* R-3m CuGaO2(01-12) on Fd-3m ZnGa2O4(100): r2SCAN+rVV10 work of separation 1.60 J/m², shortest distance across 1.91 Å, interface dipole -0.24 eV
* rhombohedral Sb (0001) on tetragonal TlInSe$_2$ (110): r2SCAN+rVV10 (remark: this method failed a lab check: work of separation) work of separation 0.28 J/m²
* hexagonal BeO (11$\bar{2}$0) on cubic InAs (110): r2SCAN+rVV10 work of separation 0.221 J/m², shortest distance across 2.83 Å, interface dipole 0.0379 eV
* Au (111) on B-terminated HfB$_2$ (0001) (aluminium diboride structure): r2SCAN+rVV10 work of separation 2.73 J/m², work of adhesion (at most twice the metal's surface energy) 2.45 J/m², contact angle 0 degrees, spacing 2.15 Å
* Ir (111) on ZrO$_2$ (001) (baddeleyite structure): r2SCAN+rVV10 (remark: this method failed a lab check: a work of adhesion's change between two substrates) work of separation 1.45 J/m², work of adhesion (at most twice the metal's surface energy) 1.45 J/m², contact angle 120 degrees
* orthorhombic ScAlN$_2$ (110) [wurtzite (10-10)] on cubic BAs (110): r2SCAN+rVV10 work of separation 2.54 J/m², shortest distance across 1.54 Å, interface dipole -2.89 eV
* Fm-3m Co2MnSi(211) on P21/c La2SiO5(10-1): r2SCAN+rVV10 (remark: this method failed a lab check: work of separation) work of separation 1.22 J/m²
* pyrochlore Gd$_2$Sn$_2$O$_7$ (110) on monoclinic HfS$_3$ (001): r2SCAN+rVV10 work of separation 0.34 J/m², shortest distance across 2.87 Å, interface dipole 0.39 eV
* fcc Pt (110) on β-Ag$_2$MoO$_4$ (110): r2SCAN+rVV10 (remark: this method failed a lab check: work of separation) work of separation 1.87 J/m²
* hexagonal La (0001) on cubic CdF$_2$ (111): r2SCAN+rVV10 (remark: this method failed a lab check: work of separation) work of separation 2.07 J/m²
* Fm-3m LaH2(110) on P-3m1 Ho2O2Se(0001): r2SCAN+rVV10 (remark: this method failed a lab check: work of separation) work of separation 0.84 J/m²
* hexagonal YB$_2$ (10$\bar{1}$0) on rhombohedral Bi$_2$Te$_3$ (0001): r2SCAN+rVV10 (remark: this method failed a lab check: work of separation) work of separation 1.64 J/m²
* hexagonal WSe$_2$ (0001) on hexagonal MoSe$_2$ (0001), coincidence cell 2: r2SCAN+rVV10 work of separation 0.319 J/m², shortest distance across 3.51 Å, interface dipole -0.0289 eV
* sulvanite-type Cu$_3$TaTe$_4$ (110) on rhombohedral RbTmO$_2$ (0001): r2SCAN+rVV10 work of separation 0.29 J/m², shortest distance across 3.29 Å, interface dipole 2.04 eV
* cubic K$_2$Pt (111) on hexagonal WSe$_2$ (0001): r2SCAN+rVV10 work of separation 0.292 J/m², shortest distance across 3.22 Å, interface dipole -1.46 eV
* C49 ZrSi$_2$ (021) on monoclinic Y$_2$SiO$_5$ (11$\bar{1}$), coincidence cell 2: r2SCAN+rVV10 (remark: this method failed a lab check: work of separation) work of separation 0.980 J/m²
* orthorhombic BaTiO$_3$ (010) on cubic ZnS (100): r2SCAN+rVV10 work of separation 1.26 J/m², shortest distance across 1.91 Å, interface dipole -2.01 eV
* trigonal SiTe$_2$ (0001) on trigonal PtS$_2$ (0001): r2SCAN+rVV10 (remark: this method failed a lab check: work of separation) work of separation 0.29 J/m²
* tetragonal TeO$_2$ (110) on tetragonal AgGaS$_2$ (101): r2SCAN+rVV10 work of separation 0.58 J/m², shortest distance across 1.89 Å, interface dipole -0.96 eV
* Pb (001) on LaAlO$_3$ (11$\bar{2}$0) (rhombohedral perovskite structure): r2SCAN+rVV10 (remark: this method failed a lab check: a work of adhesion's change between two substrates) work of separation 0.48 J/m², work of adhesion (at most twice the metal's surface energy) 0.48 J/m², contact angle 88 degrees
* cubic AlP (110) on tetragonal ZnSnP$_2$ (110): r2SCAN+rVV10 work of separation 2.06 J/m², shortest distance across 2.36 Å, interface dipole -0.02 eV
* cubic SrO (100) on orthorhombic Sb$_2$Se$_3$ (100): r2SCAN+rVV10 work of separation 0.40 J/m², shortest distance across 2.00 Å, interface dipole -1.60 eV
* Ru (0001) on WO$_2$ (100) (tugarinovite structure): r2SCAN+rVV10 work of separation 2.37 J/m², work of adhesion (at most twice the metal's surface energy) 2.37 J/m², contact angle 106 degrees, spacing 1.95 Å
* Fd-3m YPt2(111) on P63/mmc Tm(0001): r2SCAN+rVV10 work of separation 4.04 J/m², shortest distance across 2.61 Å, contact potential 1.50 eV